Within HSEsol, Sn substituting for Ga (next to 1 Ga and 3 Te) in a sheet of Ga2TeS (1 in 18) (remark: doubtful) is found to have an IP of 4.01 eV.
Mobile electrons in trigonal CaMg2SbAs (P3m1) was studied in r²SCAN + spin-orbit coupling, where its Seebeck coefficient at 600 K and a carrier concentration of 1e+18 cm⁻³ equals -633 uV/K, its Seebeck coefficient at 600 K and a carrier concentration of 1e+19 cm⁻³ equals -436 uV/K, its Seebeck coefficient at 600 K and a carrier concentration of 1e+20 cm⁻³ equals -242 uV/K and its Seebeck coefficient at 600 K and a carrier concentration of 1e+21 cm⁻³ equals -78 uV/K.
Ti2S3Se (P-3m1) (on the lattice of Hf2S3Se) was studied in rVV10, where its lowest optical phonon frequency at Γ (imaginary shown as negative) equals -123.7 1/cm.
Within r2SCAN, hexagonal CdO (cadmium oxide) (P63/mmc) is found to have a computed lowest direct bandgap of 0.45 eV. Experimentally, CdO (Fm-3m) has a smallest direct gap of 2.26 eV (polycrystal, optical, degenerate n-type, annealed at 900 C, Burstein-shifted, photocurrent spectroscopy).